Calculated properties

Crystal & Symmetry & Method & Result \\
\hline
YPO$_4$ (yttrium(III) phosphate) & P2$_1$/c & r²SCAN & unit cell volume 272.2 Å³; number of formula units Z 4 \\
SrCl$_2$ (strontium dichloride) & P6$_3$/mmc & PET-OMAD-S+D3(BJ) (machine-learned potential) & unit-cell volume (6 atoms) 137.2 Å³ \\
Li$_6$CdTl$_5$ & P3m1 & SevenNet-0 (machine-learned potential) & volume of the unit cell 256.8 Å³; number of formula units Z 1 \\
BaAg$_2$SiSe$_2$S$_2$ & C2 & r2SCAN+rVV10 & volume of the unit cell (Z = 2) 387.7 Å³; volume per atom 24.23 Å³ \\
Hf2ZnN & R-3m & PBEsol & unit-cell volume (hexagonal axes) 181.5 Å³; number of formula units Z 3 \\
ordered Al$_{0.25}$In$_{0.25}$Ga$_{0.5}$As & Pm & PET-MAD-S 1.6 (machine-learned potential) & unit-cell volume (8 atoms) 193.7 Å³ \\
TmMn$_2$Si & P6$_3$/mmc & PBE & conventional cell volume (24 atoms) 369.6 Å³ \\
Al1 Ge1 La1 O5 & C2/c, no. 15 & r²SCAN & unit cell volume (32 atoms) 383.1 Å³ \\
MgO & P42/mnm & rSCAN & volume of the conventional unit cell 98.58 Å³; number of formula units Z 4 \\
Ag$_2$SiS$_3$ & Cmc2$_1$ & r²SCAN & cell volume 511.4 Å³; number of atoms in the cell 24; volume per atom 21.31 Å³ \\
SmHoBr$_3$ & C2/m & r2SCAN+rVV10 & volume of the unit cell 598.6 Å³; number of formula units Z 4 \\
Mg7ZnO8 & P2/m & PBEsol & cell volume V 150.1 Å³; number of formula units Z 1 \\